DFT results

r²SCAN+rVV10 gives RuIrO₄ (space group I4₁md) a unit cell volume of 250.2 Å³ and a number of atoms in the cell of 24.
MACE-MPA-0+D3(BJ) (machine-learned potential) predicts that SrC₂ (space group C2/m) has a unit cell volume (Z = 4) of 228.5 Å³.
HSE06 predicts that MgSiPBi (space group I2₁2₁2₁) has a unit cell volume of 414.7 Å³ and a number of formula units Z of 4.
r²SCAN+U gives Ba3YCr4(PO4)8 (space group C2) a unit cell volume (Z = 2) of 1246 Å³.
PBE predicts that CoNiCu (space group P3m1) has a unit cell volume of 33.71 Å³ and a number of formula units Z of 1.
r²SCAN+D3(BJ)-ATM+SOC predicts that BiSbS2F2 (space group Pmn21) has a cell volume (Z = 2) of 227.0 Å³.
vdW-DF gives GeH3Cl (space group Cmc21) a unit cell volume (20 atoms) of 356.2 Å³ and a volume per atom of 17.81 Å³.
PBEsol gives HfNi₆Ge₆ (space group P6/mmm) a unit cell volume of 169.9 Å³ and a number of formula units Z of 1.
PBEsol predicts that Ca2Mg2SiGe5 (space group Pm) has a unit cell volume of 236.8 Å³, a number of atoms in the cell of 10 and a volume per atom of 23.68 Å³.
WC predicts that CsSbCl₆ (space group R3̄) has a unit-cell volume (hexagonal axes, Z = 3) of 733.4 Å³.
PBE+U predicts that EuNi2Si (space group Pnma) has a conventional cell volume of 263.5 Å³, a number of atoms in the cell of 16 and a volume per atom of 16.47 Å³.
r2SCAN predicts that ScNiPH (space group P3m1) has a volume of the unit cell of 45.24 Å³ and a number of formula units Z of 1.
r2SCAN predicts that BaBiO₃ (space group Imma) has a unit cell volume (20 atoms) of 331.4 Å³ and a volume per atom of 16.57 Å³.
r²SCAN+rVV10 predicts that K₃HTe (space group Pm3̄m) has a cell volume (Z = 1) of 148.2 Å³.
r2SCAN predicts that TaPd (space group Pm3̄m) has a unit cell volume (Z = 1) of 33.09 Å³.
r2SCAN gives SrAu3Zn2 (space group Cmcm) a unit cell volume (Z = 4) of 500.9 Å³.
PBEsol gives bcc Bi a volume of the conventional unit cell of 59.87 Å³ and a number of atoms in the cell of 2.
r²SCAN+rVV10 gives C₆H₆MnN₄S₂ (space group P2₁/c) a conventional cell volume of 991.0 Å³, a number of atoms in the cell of 76 and a volume per atom of 13.04 Å³.
r2SCAN predicts that Sc₃AlO₆ (space group R3) has a unit cell volume (hexagonal axes) of 325.6 Å³ and a number of formula units Z of 3.
r2SCAN predicts that Ca2SnO4 (space group Pbam) has a unit-cell volume of 183.7 Å³ and a number of formula units Z of 2.
r2SCAN predicts that PbPaF₇ (space group P2₁/m) has a volume of the conventional unit cell (Z = 2) of 270.7 Å³.
BEEF-vdW gives Cu3Au-type HfPt₃ a unit cell volume (Z = 1) of 66.27 Å³.
CHGNet 0.3.0 (machine-learned potential) gives AlGaZnO₄ (space group R3m) a cell volume V (hexagonal axes) of 224.5 Å³ and a number of formula units Z of 3.
r²SCAN+U gives RbCaTiF₆ (space group Imma) a cell volume V of 577.4 Å³ and a number of formula units Z of 4.